Zr2Ti2NbN5 in C2/m was studied in PBEsol, where its unit cell volume (Z = 2) equals 211.3 Å³.
hcp Ar was studied in PET-MAD-S 1.6+D3(BJ) (machine-learned potential), where its unit cell volume (2 atoms) equals 74.09 Å³.
Within r2SCAN+SOC, Ta2TiVSi4 in Pmm2 is found to have a unit cell volume of 119.0 Å³ and a number of atoms in the cell of 8.
LaRh2Li4 in I4/mmm was studied in MACE-MPA-0 (machine-learned potential), where its unit cell volume equals 232.2 Å³, its number of atoms in the cell equals 14 and its volume per atom equals 16.58 Å³.
MoSi2-type Au2Al in I4/mmm was studied in PBE+D3(BJ), where its unit cell volume (Z = 2) equals 96.95 Å³ and its volume per atom equals 16.16 Å³.
KSi in P3m1 was studied in r2SCAN+D3(BJ), where its unit cell volume (4 atoms) equals 133.6 Å³.
Within r2SCAN, Pd4C in Pm-3m is found to have a unit cell volume of 68.90 Å³, a number of formula units Z of 1 and a volume per atom of 13.78 Å³.
Within PBEsol, gray Se (remark: doubtful: it relaxed to a cell whose proportions differ from the given one's by over 8%) is found to have a unit cell volume (3 atoms) of 72.01 Å³.